ScHfRuCo [P4mm] by SevenNet-l3i5 (machine-learned potential) => unit cell volume (Z = 1) 65.28 Å³
TaRu4Ga3 [I4/mmm] by r²SCAN => unit cell volume (Z = 2) 223.8 Å³, volume per atom 13.99 Å³
LuPt2Ni [P4/mmm] by PBEsol => unit cell volume (Z = 1) 61.60 Å³
Sr2HfSnO6 [P4/mmm] by SevenNet-0 (machine-learned potential) => volume of the unit cell (Z = 1) 140.5 Å³
FeAl2Ge [Amm2, no. 38] by r²SCAN => volume of the unit cell 123.0 Å³, number of formula units Z 2, volume per atom 15.38 Å³
hcp Zn [P63/mmc, no. 194] by PET-OMat-S (machine-learned potential) (remark: doubtful: it relaxed to a cell whose proportions differ from the given one's by over 8%) => volume of the conventional unit cell (2 atoms) 30.13 Å³
Bi4Te4I3Cl [Cm, no. 8] by r2SCAN+D4 => volume of the conventional unit cell 913.7 Å³, number of formula units Z 2
B2NP [I-42d, no. 122] by SOGGA11 => unit-cell volume (16 atoms) 134.4 Å³
CdSnSi2O7 [C2, no. 5] by MACE-MPA-0 (machine-learned potential) => conventional cell volume 272.0 Å³, number of atoms in the cell 22
LaNiGe [I41md] by PET-OMat-S (machine-learned potential) => cell volume 255.0 Å³, number of atoms in the cell 12, volume per atom 21.25 Å³
As3PTe6 [Cm, no. 8] by PET-MAD-S 1.6+D3(BJ) (machine-learned potential) => volume of the unit cell (Z = 2) 575.5 Å³, volume per atom 28.77 Å³
RuPdSi2 [P4/mmm, no. 123] by r2SCAN+SOC => unit cell volume (Z = 1) 52.72 Å³